Q: What does r2SCAN give for Zr6C2N (P-31m)?
A: The cell volume (9 atoms) is 153.4 Å³ and the volume per atom is 17.05 Å³.

Task: estimate the PET-MAD-S 1.6 (machine-learned potential) result for rhombohedral ZrTi3V6Ir2 (R3m).
Answer: cell volume (hexagonal axes, 36 atoms) 557.9 Å³ and volume per atom 15.50 Å³

Task: estimate the PBEsol result for orthorhombic ScZrGa2 (Pmmm).
Answer: cell volume 72.42 Å³, number of atoms in the cell 4 and volume per atom 18.11 Å³

Task: estimate the r2SCAN result for Ag4Tl4S6TeSe (P1).
Answer: cell volume 434.1 Å³ and number of atoms in the cell 16

Q: What does SevenNet-0 (machine-learned potential) give for orthorhombic HfGeSi2O8 (Immm)?
A: The cell volume is 231.8 Å³, the number of atoms in the cell is 24 and the volume per atom is 9.659 Å³.

Task: estimate the r2SCAN+rVV10 result for monoclinic KNaTiO3 (C2/c).
Answer: cell volume (24 atoms) 336.2 Å³

Task: estimate the PBE+D3 result for monoclinic Zn4SSe3 (Cc).
Answer: cell volume 705.0 Å³, number of formula units Z 4 and volume per atom 22.03 Å³

Task: estimate the r2SCAN result for cubic TiFeRhIn (F-43m).
Answer: cell volume (Z = 4) 242.4 Å³

Task: estimate the LDA result for rutile-type rhodium dioxide.
Answer: cell volume 60.33 Å³, number of atoms in the cell 6 and volume per atom 10.06 Å³

Q: What does PBEsol give for orthorhombic barium cobaltite (BaCoO3) (Cmcm) (remark: doubtful)?
A: The cell volume (20 atoms) is 287.2 Å³.

Task: estimate the vdW-DF-cx result for tetragonal BaRh2B2 (I4/mmm).
Answer: cell volume 170.0 Å³, number of atoms in the cell 10 and volume per atom 17.00 Å³

Task: estimate the r2SCAN result for cubic RuPtZnAl (F-43m).
Answer: cell volume 217.2 Å³, number of formula units Z 4 and volume per atom 13.58 Å³